| Compound | Space group | Method | Remark | Result |
|---|---|---|---|---|
| BaSr3Pt3Au2 | Cmcm | DFT (r2SCAN) | - | volume per atom 27.3 Å^3/atom |
| Mo2Se3Te | P-6m2 | DFT (LDA) | doubtful: it includes the strain energy of another functional's geometry | E_form -0.55 eV per atom |
| Ca2PtPuO6 | C2/m | DFT (r2SCAN) | - | electron effective mass for density of states calculations 7.5 m0; effective conduction band density of states (300 K) 5.1e+20 cm⁻³; energy of the next same-spin conduction band above the lowest conduction band 0.00 eV; effective mass of holes 2.5 m0; hole DOS mass m_dh 5.3 m0; N_V (300 K) 3e+20 cm⁻³ |
| Li4PdIrO6 | C2 | DFT (r2SCAN) | - | Curie–Weiss temperature 18 K |